DFT results

Formula & Space group & experiment & Functional & Remark & Result \\
\hline
monoclinic GaNbO$_{2}$ & Pm & - & r²SCAN & - & density 5.48 g/cm³; energy above competing phases 58 meV/atom; cohesive energy 5.78 eV/atom; states at Fermi level 0.08 per eV per atom \\
rhombohedral BaS$_{4}$Sc$_{3}$ & R-3m & - & r²SCAN & - & density 4.06 g/cm³; cohesive energy 5.36 eV/atom; states at Fermi level 0.513 per eV per atom \\
tetragonal AuBr$_{6}$Cs$_{2}$Cu & I4/mmm & - & r²SCAN+rVV10 & - & density 5.32 g/cm³; energy above competing phases -10 meV/atom; cohesive energy 2.92 eV/atom \\
triclinic Ba$_{4}$CaFe$_{6}$LaO$_{16}$ & P1 & - & r²SCAN+U & - & density 5.67 g/cm³; energy above competing phases 67 meV/atom; states at Fermi level 0.06 per eV per atom \\
Ag2Ga2TeS3 & C2 & - & r²SCAN & - & density 5.10 g/cm³; energy above competing phases 25 meV/atom; cohesive energy 3.34 eV/atom \\
tetragonal NiTi$_{8}$Zn$_{3}$ & P4/mmm & - & r²SCAN & - & density 5.63 g/cm³; energy above competing phases 1 meV/atom; cohesive energy 4.09 eV/atom; states at Fermi level 0.84 per eV per atom \\
tetragonal MgIn$_{2}$S$_{4}$ (magnesium thioindate) & P4$_{1}$22 & MgIn2S4 (spinel, Fd-3m): density 4.132 g/cm³ (X-ray density) & r²SCAN+rVV10 & - & density 4.12 g/cm³; energy above competing phases -6 meV/atom; cohesive energy 3.81 eV/atom \\
hexagonal Ge$_{7}$Rh$_{12}$Y$_{2}$ & P-6 & - & r²SCAN & - & density 9.75 g/cm³; energy above competing phases -8 meV/atom; cohesive energy 5.55 eV/atom; states at Fermi level 0.34 per eV per atom \\
rhombohedral BaCl$_{2}$O$_{6}$Se$_{2}$Zn$_{2}$ & R-3m & - & r²SCAN & elastically unstable & density 4.55 g/cm³ \\
CoTeO3 & Pnma & - & r²SCAN+U & - & density 6.41 g/cm³; energy above competing phases 41 meV/atom \\
LaPt6B2 & R-3m & - & r²SCAN & - & density 15.57 g/cm³; energy above competing phases 28 meV/atom; cohesive energy 6.33 eV/atom; states at Fermi level 0.34 per eV per atom \\
trigonal Au$_{2}$BaBiTe$_{2}$ & P-3m1 & - & optB86b-vdW & - & density 8.96 g/cm³; energy above competing phases 129 meV/atom; states at Fermi level 0.11 per eV per atom \\
amorphous Nb61Ge25Ga14 oxide & - & - & r²SCAN+rVV10 & a learned potential made the glass & density 4.151 g/cm³; Young's modulus 65.096 GPa; mean coordination of the cations 5.065; mean bond length 1.902 Å; formation energy -2.474 eV/atom \\
orthorhombic Fe$_{2}$Se$_{3}$V & Cmcm & - & r²SCAN & - & density 6.12 g/cm³; cohesive energy 4.12 eV/atom; states at Fermi level 0.34 per eV per atom \\
orthorhombic AgBa$_{2}$Mg & Cmcm & - & r²SCAN & - & density 4.59 g/cm³ \\